Simulation summary

Compound & Space group & Theory & Remark & Magnetic moment per formula unit [μB] \\
\hline
Ta3VS6Se2 & P3m1 & LDA & another spin order may be lower & 0.81 \\